Calculated properties

hybrid DFT (HSE06) predicts that ordered Pd₃In₁.₅Ga₀.₅Tl in #65 has a volume of the conventional unit cell of 422.9 Å³, a number of atoms in the cell of 24 and a volume per atom of 17.62 Å³.
DFT (r2SCAN) predicts that Na2MnH2O in P21/c has a unit-cell volume of 289.0 Å³, a number of formula units Z of 4 and a volume per atom of 12.04 Å³.
DFT-PBEsol predicts that CsRb₃InHf₂ZrSbO₁₂ in #156 has a volume of the conventional unit cell (Z = 1) of 302.4 Å³.
DFT (r2SCAN) gives intermetallic V₆InSn in #51 a unit cell volume (16 atoms) of 250.9 Å³.
r²SCAN+U+rVV10 predicts that cobalt manganese oxide (Co₄Mn₉O₂₆) in #158 has a conventional cell volume of 836.2 Å³ and a number of formula units Z of 2.
MACE-MPA-0 (machine-learned potential) gives sodium aluminum gallium oxide (Na₄AlGa₃O₈) in #1 a unit cell volume of 216.5 Å³ and a number of formula units Z of 1.
GFN1-xTB (tight binding) gives ordered Sn₀.₂₅Si₀.₂₅Ge₀.₅ in #8 a conventional cell volume (8 atoms) of 213.0 Å³.
MS-PBEl gives YCuTeS in #8 a unit cell volume (16 atoms) of 386.5 Å³.
DFT (r2SCAN) gives alpha-iron tetraphosphide a cell volume of 431.4 Å³, a number of atoms in the cell of 30 and a volume per atom of 14.38 Å³.
hybrid DFT (HSE06) predicts that hafnium nickel phosphide (HfNi₂P₂) in #164 has a volume of the conventional unit cell of 70.65 Å³ and a number of atoms in the cell of 5.
DFT-PBEsol predicts that ScNbZr2Ti4As4 in Amm2 has a conventional cell volume of 403.7 Å³, a number of formula units Z of 2 and a volume per atom of 16.82 Å³.
r²SCAN+rVV10 predicts that Na2HfCl6 in P21/c has a unit-cell volume (Z = 2) of 435.4 Å³.